When the rhombohedral Ti2O3(01-12)/trigonal Si3N4(10-10) interface is calculated with r2SCAN+rVV10 with HSE06 band edges (remark: this method failed a lab check: a barrier's change between two metals on one substrate), the electron barrier is 3.64 eV and the hole barrier is 2.50 eV. We ran r2SCAN with hybrid band edges on a-Al0.5Pr0.5O1.29N0.14 in contact with 4H-SiC (remark: a learned potential made the glass; this method failed a lab check: barrier for electrons; 4f levels left out) and found that its electron barrier is 0.774 eV. We ran r2SCAN with HSE06 band edges on the Ta–CdZnTe2(110) interface (remark: this method failed a lab check: a barrier's change between two contacts on one III–V crystal; this method failed a lab check: a barrier's change between two nitrides or other such compounds on Si or Ge) and found that its electron barrier is 0.392 eV and its hole barrier is 1.08 eV. When the Fe3Pt–GaN(0001) interface is calculated with r2SCAN with HSE06 band edges (remark: this method failed its lab check), the electron barrier is 1.32 eV and the hole barrier is 1.83 eV. We ran r2SCAN+rVV10 with HSE06 band edges on the face-centered cubic Au(111)/tetragonal BaTe3(100) interface (remark: this method failed a lab check: a barrier's change between two metals on one substrate) and found that its electron barrier is 0.480 eV and its hole barrier is 0.902 eV. When I4/mcm W2B(101) on F-43m CdTe(110) is calculated with r2SCAN+rVV10 with HSE06 band edges (remark: this method failed a lab check: a barrier's change between two metals on one substrate), the electron barrier is 0.00 eV and the hole barrier is 1.30 eV. We ran r2SCAN with HSE06 band edges on the Ta2AlC–Si(110) interface (remark: this method failed its lab check) and found that its electron barrier is 0.23 eV and its hole barrier is 0.89 eV. We ran r2SCAN with HSE06 band edges on the CoSi2–Si(111) interface, with In segregation (remark: this method failed its lab check) and found that its electron barrier is 0.60 eV and its hole barrier is 0.52 eV. We ran r2SCAN+rVV10 with HSE06 band edges on I4/mmm Mn2Au(110) on P63mc CuI(10-10) (remark: this method failed a lab check: a barrier's change between two metals on one substrate) and found that its electron barrier is 1.53 eV and its hole barrier is 1.07 eV. We ran r2SCAN+rVV10 with HSE06 band edges on the MAX-phase Ti2GaN(0001)/cuprite Cu2O(111) interface (remark: this method failed a lab check: a barrier's change between two metals on one substrate) and found that its electron barrier is 0.69 eV and its hole barrier is 1.26 eV. When Fm-3m VN(100) on C2/c Nb2O5(100) is calculated with r2SCAN+rVV10 with HSE06 band edges (remark: this method failed a lab check: a barrier's change between two metals on one substrate), the electron barrier is 0.27 eV and the hole barrier is 3.83 eV. We ran r2SCAN+rVV10 with HSE06 band edges on the antifluorite Rh2P(110)/hexagonal AlN(11-20) interface (remark: this method failed a lab check: a barrier's change between two metals on one substrate) and found that its electron barrier is 3.18 eV and its hole barrier is 2.46 eV.